Crystal & Space group & Functional & Result \\
\hline
CrVSe$_4$ & P2/m & r2SCAN+rVV10 & field gradient Vzz (Cr) -3.65 ×10²¹ V/m²; field gradient's asymmetry (Cr) 0.23; quadrupole coupling size (Cr) 13.2 MHz; highest NQR line (Cr) 6.67 MHz; field gradient Vzz (V) -3.26 ×10²¹ V/m²; field gradient's asymmetry (V) 0.63 \\
CaAg$_2$CuF$_6$ & P2$_1$/c & r2SCAN+U & field gradient Vzz (Ag) 3.88 ×10²¹ V/m²; field gradient's asymmetry (Ag) 0.81; field gradient Vzz (Ca) -1.63 ×10²¹ V/m²; field gradient's asymmetry (Ca) 0.87; quadrupole coupling size (Ca) 1.61 MHz; highest NQR line (Ca) 0.316 MHz \\
Tm$_2$Fe$_2$Si$_2$C & C2/m & r2SCAN & field gradient Vzz (Fe) -2.75 ×10²¹ V/m²; field gradient's asymmetry (Fe) 0.64; field gradient Vzz (Si) 3.60 ×10²¹ V/m²; field gradient's asymmetry (Si) 0.77; field gradient Vzz (C) -2.94 ×10²¹ V/m²; field gradient's asymmetry (C) 0.46 \\
CsCeAuTe$_3$ & Cmcm & r2SCAN+rVV10 & field gradient Vzz (Cs) 3.83 ×10²¹ V/m²; field gradient's asymmetry (Cs) 0.43; quadrupole coupling size (Cs) 0.318 MHz; highest NQR line (Cs) 0.067 MHz \\
nickel germanide (NiGe) & P4/nmm & r2SCAN & field gradient Vzz (Ni) -1.09 ×10²¹ V/m²; field gradient's asymmetry (Ni) 0.00; quadrupole coupling size (Ni) 4.26 MHz; highest NQR line (Ni) 2.13 MHz; field gradient Vzz (Ge) -9.51 ×10²¹ V/m²; field gradient's asymmetry (Ge) 0.00 \\
Pd$_6$AuAs & C2/m & r2SCAN & field gradient Vzz (As) -7.34 ×10²¹ V/m²; field gradient's asymmetry (As) 0.00; quadrupole coupling size (As) 55.2 MHz; highest NQR line (As) 27.6 MHz \\
Sr$_6$NiPt & P$\bar{3}$1c & r2SCAN & field gradient Vzz (Sr) -5.95 ×10²¹ V/m²; quadrupole coupling size (Sr) 43.9 MHz; highest NQR line (Sr) 7.29 MHz; field gradient's asymmetry (Ni) 0.00 \\
Sr$_2$(SO$_3$)(SO$_4$) & Cm & r2SCAN & field gradient Vzz (Sr) 5.97 ×10²¹ V/m²; field gradient's asymmetry (Sr) 0.89; quadrupole coupling size (Sr) 44.1 MHz; highest NQR line (Sr) 6.85 MHz \\
ZrCrNi4 & F-43m & r2SCAN & field gradient Vzz (Zr) -0.34 ×10²¹ V/m²; field gradient's asymmetry (Zr) 0.00; quadrupole coupling size (Zr) 1.45 MHz; highest NQR line (Zr) 0.434 MHz; field gradient Vzz (Cr) -0.35 ×10²¹ V/m²; field gradient's asymmetry (Cr) 0.40 \\
Ba$_3$La$_2$YTe$_6$ & C2/m & r2SCAN+rVV10 & field gradient Vzz (La) 0.87 ×10²¹ V/m²; field gradient's asymmetry (La) 0.28; quadrupole coupling size (La) 4.35 MHz; highest NQR line (La) 0.925 MHz; field gradient Vzz (Y) 0.26 ×10²¹ V/m²; field gradient's asymmetry (Y) 0.77 \\
Hf$_2$FeNi$_9$ & P4/mmm & r2SCAN & field gradient Vzz (Hf) 0.70 ×10²¹ V/m²; field gradient's asymmetry (Hf) 0.00; quadrupole coupling size (Hf) 56.9 MHz; highest NQR line (Hf) 12.2 MHz; field gradient Vzz (Fe) -0.77 ×10²¹ V/m²; field gradient's asymmetry (Fe) 0.00 \\
Cu6AlO8Cl & R-3m & r2SCAN & field gradient Vzz (Al) 2.36 ×10²¹ V/m²; field gradient's asymmetry (Al) 0.00; quadrupole coupling size (Al) 8.38 MHz; highest NQR line (Al) 2.51 MHz; field gradient Vzz (Cl) 0.60 ×10²¹ V/m²; field gradient's asymmetry (Cl) 0.00 \\